{"compound": "orthorhombic Be5ZnAs2Se3", "space_group": "Imm2", "method": "r²SCAN+rVV10", "formation energy [eV per atom]": -0.55}
{"compound": "Ca2Ir2O7", "space_group": "Fd-3m", "method": "r²SCAN", "formation energy [eV per atom]": -1.79}
{"compound": "cubic RuBe4Al", "space_group": "F-43m", "method": "r²SCAN-L", "formation energy [eV per atom]": -0.40}
{"compound": "trigonal Hf2TaC3", "space_group": "P-3m1", "method": "GGA-PBEsol", "formation energy [eV per atom]": -0.93}
{"compound": "anti-CdI2-type dititanium monoxide", "method": "r²SCAN", "formation energy [eV per atom]": -1.98}
{"compound": "Cs5In(P2Se6)2", "space_group": "P42/m", "method": "r²SCAN+rVV10", "formation energy [eV per atom]": -0.84}
{"compound": "orthorhombic Zn2AgF5", "space_group": "Cmcm", "method": "GGA-PBEsol", "formation energy [eV per atom]": -1.91}
{"compound": "NiPt0.25Fe0.75", "space_group": "P4/mmm", "system": "random alloy", "method": "r²SCAN", "formation energy [eV per atom]": -0.14}
{"compound": "Au3Ag2Zn", "space_group": "Cmmm", "method": "MACE-MPA-0 (machine-learned potential)", "formation energy [eV per atom]": -0.11}
{"compound": "Ca2TeBr2", "space_group": "P-3m1", "method": "r²SCAN+rVV10", "formation energy [eV per atom]": -2.14}
{"compound": "rhombohedral KPrTe2", "space_group": "R-3m", "method": "r²SCAN+rVV10", "formation energy [eV per atom]": -1.67}
{"compound": "hexagonal Ca3IrIn3Sn2", "space_group": "P-62m", "method": "r²SCAN", "formation energy [eV per atom]": -0.61}
{"compound": "monoclinic C19H14BrNO5", "space_group": "P2_1", "method": "r²SCAN+rVV10", "formation energy [eV per atom]": -0.15}
{"compound": "triclinic C10H20CaN2O8S2", "space_group": "P-1", "method": "r²SCAN+rVV10", "formation energy [eV per atom]": -0.66}
{"compound": "Cs2HgSiF6", "space_group": "Fm-3m", "method": "r²SCAN", "formation energy [eV per atom]": -3.02}
{"compound": "BaRhPdBi2", "space_group": "P21/m", "method": "rMS-RPBEl", "remark": "doubtful: it includes the strain energy of another functional's geometry", "formation energy [eV per atom]": -0.56}
{"compound": "trigonal CrGe4", "space_group": "P-3m1", "method": "r²SCAN", "formation energy [eV per atom]": 0.05}
{"compound": "monoclinic ScFeSiSe", "space_group": "C2/m", "system": "periodic 2/2 multilayer", "method": "r²SCAN", "formation energy [eV per atom]": -0.73}
{"compound": "Cs2ZrBr3Cl3", "space_group": "P1", "method": "WC", "remark": "doubtful: it includes the strain energy of another functional's geometry", "formation energy [eV per atom]": -1.93}
{"compound": "La2VO5", "space_group": "Pnma", "method": "HSE", "formation energy [eV per atom]": -3.31}
{"compound": "triclinic C19H17N3", "space_group": "P-1", "method": "r²SCAN+rVV10", "formation energy [eV per atom]": 0.04}
{"compound": "monoclinic C4Se6", "space_group": "P2_1/c", "method": "r²SCAN+D3(BJ)", "remark": "doubtful: it relaxed to a cell whose proportions differ from the given one's by over 8%", "formation energy [eV per atom]": 0.54}
{"compound": "cubic YFe4Sb12", "space_group": "Im-3", "method": "r²SCAN", "formation energy [eV per atom]": -0.08}
{"compound": "monoclinic CoOF3", "space_group": "C2/m", "method": "r²SCAN+U+rVV10", "formation energy [eV per atom]": -1.55}
{"compound": "monoclinic InSb3STe5", "space_group": "Cm", "system": "freestanding sheet, 1 layer thick", "method": "rVV10", "formation energy [eV per atom]": -0.10}
{"compound": "HgZn3Se4", "space_group": "I-42m", "method": "r²SCAN", "formation energy [eV per atom]": -0.69}
{"compound": "triclinic Ga4GeSi3O14", "space_group": "P1", "system": "spin-restricted", "method": "r²SCAN", "formation energy [eV per atom]": -2.37}
{"compound": "red bronze KMo3O9", "space_group": "C2/m", "method": "HSE", "formation energy [eV per atom]": -1.96}
{"compound": "monoclinic MoPt2", "space_group": "P2/m", "method": "r²SCAN", "formation energy [eV per atom]": -0.26}
{"compound": "tetragonal TiSnN2H2", "space_group": "P4mm", "method": "HSE", "remark": "doubtful: it includes the strain energy of another functional's geometry", "formation energy [eV per atom]": 0.17}
{"compound": "σ-Ta2Al", "space_group": "P42/mnm", "method": "revTPSS", "formation energy [eV per atom]": -0.25, "measured": "formation enthalpy -34.2 kJ/mol (298 K, Knudsen effusion mass spectrometry)"}
{"compound": "orthorhombic CaSnCd2O4", "space_group": "Aem2", "method": "MACE-MPA-0+D3(BJ) (machine-learned potential)", "formation energy [eV per atom]": -1.72}